rSCAN gives Cu1 Ni2 Rh1 (Cmmm) (remark: doubtful; another spin order may be lower) a net magnetic moment per formula unit of 1.50 μB.
SCAN gives Fe2 Nb1 O8 Ta1 (Imm2) (remark: not the ground state) a net magnetic moment per formula unit of 10.00 μB.
r2SCAN+rVV10 gives Sb1 Te2 Tl1 (R-3m) a net magnetic moment per formula unit of 0.00 μB.
r2SCAN predicts that HoPtGa (Pnma) (remark: 4f moments left out) has a net magnetic moment per formula unit of 0.00 μB.